Calculations on VReCl6 in R3 with r2SCAN+U yield an E_form of -1.16 eV/atom.

With r2SCAN meta-GGA, we obtain for Rb2KInF6 in Cc an E_form of -2.96 eV/atom.

Calculations on Rh2Sb in Pnma with r2SCAN meta-GGA yield an E_form of -0.37 eV/atom.

With r2SCAN+rVV10, we obtain for NaTlS2 in R-3m an E_form of -0.75 eV/atom.

Calculations on alpha-Li2Te2O5 with r2SCAN+rVV10 yield an E_form of -1.58 eV/atom.

With r2SCAN meta-GGA, we obtain for MS2-LiB in P63/mmc an E_form of -0.20 eV/atom.

Calculations on ThCu2P2 in Pnma with r2SCAN meta-GGA yield an E_form of -0.90 eV/atom.

Calculations on MgInGaTe4 in R3m with r2SCAN+rVV10 yield an E_form of -0.57 eV/atom.

With HSEsol, we obtain for Li5Te2Br in P3m1 an E_form of -1.27 eV/atom.

With r2SCAN meta-GGA, we obtain for GdAgSi in P-6m2 an E_form of -0.51 eV/atom.

Calculations on YbIBr in P3m1 with r2SCAN+rVV10 yield an E_form of -1.96 eV/atom.

With r2SCAN meta-GGA, we obtain for Mo2CrB2 in P4/mbm an E_form of -0.43 eV/atom.

Calculations on Ca2NiCu3Si4 in P-4m2 with r2SCAN meta-GGA yield an E_form of -0.48 eV/atom.

Calculations on LuAsS in I4/mmm with r2SCAN meta-GGA yield an E_form of -1.65 eV/atom.

With r2SCAN+U, we obtain for Na4MnOF4 in P3m1 an E_form of -2.74 eV/atom.

With r2SCAN+rVV10, we obtain for Cs2PtI6 in Fm-3m an E_form of -0.97 eV/atom.

Calculations on YCuS2 in P21/c with r2SCAN+rVV10 yield an E_form of -1.63 eV/atom.

Calculations on BaPdH3 in Pm-3m with r2SCAN meta-GGA yield an E_form of -0.54 eV/atom.

With HSE06+D3, we obtain for LaOI in P4/nmm an E_form of -3.02 eV/atom.

Calculations on LiBaNpN3 in Cmcm with r2SCAN meta-GGA yield an E_form of -1.19 eV/atom.

With r2SCAN+rVV10, we obtain for TaNi2Be in Fm-3m an E_form of -0.22 eV/atom.

With r2SCAN meta-GGA, we obtain for Mn3PtZn in P212121 an E_form of -0.36 eV/atom.

With r2SCAN+D3, we obtain for Rb2Zn4As3H in P-3m1 an E_form of -0.34 eV/atom.

Calculations on KTiF5 in C2221 with GGA-PBE yield an E_form of -3.32 eV/atom.